1. CdZn3Se3Te in Cm: GGA-PBEsol bulk modulus 55 GPa